First-principles data

[DFT-r2SCAN] Ca3WO6 (C2/m) (remark: has imaginary modes): most imaginary phonon frequency = -125 cm-1, highest phonon frequency = 830 cm-1
[DFT-r2SCAN] scandium aluminum fluoride ScAl2F9 (P-3m1) (remark: has imaginary modes): most imaginary phonon frequency = -49 cm-1, highest phonon frequency = 770 cm-1, highest longitudinal phonon frequency at gamma = 770 cm-1
[DFT-r2SCAN] BaGe2O2N2 (Pbcn) (remark: has imaginary modes): most imaginary phonon frequency = -25 cm-1, highest phonon frequency = 871 cm-1
[DFT-r2SCAN] MgTaF6 (C2/m) (remark: has imaginary modes): most imaginary phonon frequency = -24 cm-1, highest phonon frequency = 680 cm-1
[DFT-r2SCAN] strontium gold scandium oxide Sr2AuScO6 (Fm-3m) (remark: has imaginary modes): most imaginary phonon frequency = -143 cm-1, highest phonon frequency = 819 cm-1
[DFT-r2SCAN] Engel's salt (KMgH9C2O10) (remark: has imaginary modes): most imaginary phonon frequency = -505 cm-1, highest phonon frequency = 3573 cm-1, highest longitudinal phonon frequency at gamma = 3573 cm-1
[DFT-r2SCAN] calcium hexafluoroplumbate (Fm-3m) (remark: has imaginary modes): most imaginary phonon frequency = -30 cm-1, highest phonon frequency = 585 cm-1, highest longitudinal phonon frequency at gamma = 584 cm-1
[DFT-r2SCAN] Nb3P6TeO24 (R3) (remark: has imaginary modes): most imaginary phonon frequency = -227 cm-1